r²SCANh predicts that Cu4TiTeSe3 (R3m) has a V/N of 21 Å^3/atom.
r²SCAN with HSE06 band edges gives the Zr_Sc defect in Lu3ScO6 (R-3) (Wyck. 3b, frac. coords. 0 0 0.5) (remark: further charges may be stable) an unpaired-spin count for q = +1 of 0.00, an unpaired-spin count for q = 0 of 1, an unpaired-spin count for q = -1 of 0.00 and an unpaired-spin count for q = -3 of 0.00.
hybrid DFT (HSE06) predicts that Rb6SnI8 (R-3) has a computed smallest direct gap of 3.89 eV.
DFT (r2SCAN) gives the (100) surface plane of TiMoN2 (P4/mmm) (top layer half a layer of MoN, then TiN) a work function of 3.6 eV.
DFT (r2SCAN) predicts that LiPrSn (P63mc) has a reflectance dip wavelength of 410 nm and a reflectance at the dip minimum of 36 %.
DFT (r2SCAN) predicts that BaSrBiO4 (I4mm) has a number of 5p electrons per barium atom in filled states of 5.9, a centroid of the occupied Ba 5p PDOS (EF = 0) of -12.76 eV, a number of 6s electrons per bismuth atom in filled states of 1.3, a centroid of the occupied Bi 6s PDOS (EF = 0) of -9.18 eV, a number of 6p electrons per bismuth atom in filled states of 1.2 and a centroid of the occupied Bi 6p PDOS (EF = 0) of -5.41 eV.
DFT (r2SCAN) predicts that Fe (P63/mmc) has an interband ε2 at 3 eV of 15 and an interband ε2 at 5 eV of 5.1.
DFT (r2SCAN) predicts that Y2TiPt4Ge3 (P-4m2) has a magnetization of 0.049 T and a spin polarization at the Fermi level of -24 %.
DFT (r2SCAN) gives Sc4PdZnGa2 (R-3m) an interband ε2 at 0.5 eV of 72, an interband ε2 at 0.75 eV of 32, an interband ε2 at 1 eV of 18, an interband ε2 at 1.25 eV of 18, an interband ε2 at 1.5 eV of 18 and an interband ε2 at 2 eV of 16.
GFN1-xTB (tight binding) predicts that r-BN (R3m) (under +4.5% shear between [1-100] and [11-20]) has an energy difference ΔE with respect to the unstrained lattice of 17.53 meV/atom and a stress in shear of 13.50 GPa.
r²SCAN+rVV10 gives K2TlCeSe4 (P2/m) a dNN(Tl–Se) of 2.90 Å, a dNN(Ce–Se) of 2.93 Å and a dNN(K–Se) of 3.26 Å.
MACE-MPA-0 (machine-learned potential) gives Ni6CuGe (P-6m2) a lowest Γ-point phonon frequency excluding acoustic modes (imaginary reported as negative) of 88.49 cm⁻¹.
DFT (r2SCAN) gives BaIrSn2 (Cmcm) an incompressibility of 65 GPa.
r²SCAN+rVV10 predicts that trigonal SiO2(10-10) with a ScSi(001) overlayer has a minimum distance across the interface d_min of 1.76 Å.
DFT (r2SCAN) gives Ca_Al-Ca_Al in α-Al2O3 (remark: the host may rearrange around Ca_Al–Ca_Al(+2); the host may rearrange around Ca_Al–Ca_Al(+1)) a (+2/+1) defect level above the top of the valence band of -0.25 eV.
DFT-PBEsol predicts that BaTa2O6 (P-31m) (-3% (11-20) biaxial strain) has a V/N of 15 Å^3/atom.
r²SCAN with HSE06 band edges predicts that the Ca_Na defect in double perovskite NaCa2IO6 (in equilibrium with the competing phases the host would decompose into) has a charge-state +1 formation energy (EF at the VB maximum) of -2.17 eV.
r²SCAN with HSE06 band edges predicts that the Mg_Al defect in AgAlGe2O6 (C2/c) (remark: further charges may be stable) has a (0/-1) defect level above the top of the valence band of 1.51 eV and a (0/-1) defect level below the bottom of the conduction band of 1.73 eV.
hybrid DFT (HSE06) gives S_As-Si_As in zinc-blende GaAs (F-43m) (remark: shallow levels aren't counted) a charge state with the lowest formation energy at every EF in the gap of 0 e.
r²SCANh, Reuss's bound, as under hydrostatic pressure gives calcite-type CoCO3 an incompressibility of 132 GPa. When CoCO3 (R-3c) is measured, the bulk modulus is 125 GPa.
DFT (r2SCAN) gives Al_Mg-V_O in B1 MgO (remark: at or just beyond a band edge in HSE06) a (+1/0) defect level above the top of the valence band of 5.82 eV.
DFT (r2SCAN) predicts that Ca2Ir4AlSi3 (P-4m2) has an interband ε2 at 3 eV of 13 and an interband ε2 at 5 eV of 5.8.
r²SCAN+rVV10 gives Ba3Mn2S6 (I4/mmm) (at T = 300 K) (remark: metallic, and in good metals electrons carry most of the heat; the lattice part leaves out scattering by electrons, so may be too high) a lattice thermal conductivity κL of an individual 100 nm crystallite along the a axis of 1.9 W/m-K, a lattice thermal conductivity κL of an individual 100 nm crystallite along the b axis of 1.9 W/m-K and a lattice thermal conductivity along the c axis within a single 100 nm grain of 0.84 W/m-K.
r²SCAN+U gives GaPuF6 (Fm-3m) a number of 5f electrons per plutonium atom in filled states of 5.2, a normalized first moment of the occupied Pu 5f projected density of states about the VBM of -0.41 eV, a number of 2p electrons per fluorine atom in filled states of 5.5 and a normalized first moment of the occupied F 2p projected density of states about the VBM of -5.24 eV.